DFT results

MgCrSnCl6 in Cc by r2SCAN+U+rVV10 → E_hull 34 meV atom⁻¹, calculated density 3.06 g cm⁻³, formation energy per atom including spin-orbit coupling -1.510 eV atom⁻¹
MnCuCo4Sn2 in P4/mmm by PBEsol+DMFT → largest lasting magnetic moment of any d shell in the paramagnetic regime 3.295 μB, highest instantaneous on-site magnetic moment of the d electrons 3.496 μB
Mn5W(PO4)6 in P1 by r2SCAN+U → effective mass of electrons 2.50 m0
Ag2InGaTe4 in I-4, pressure: 8 GPa by PET-OMat-S (machine-learned potential) → softest optical mode frequency at q = 0 (negative if unstable) -26.87 1/cm